DFT results

Formula  Space group  Theory  Convex hull distance ΔE_hull [meV/atom]  Cohesive energy (E_coh) [eV atom⁻¹]  DOS at the Fermi level [per eV per atom]  γ_band [mJ/(mol K²)]  ρ_calc [g/cm3]  Formation energy per atom including spin-orbit coupling [eV atom⁻¹]
Hf4InSnN2  P-6m2  DFT-r2SCAN  44  6.20  0.37  7.04  12.15  -1.111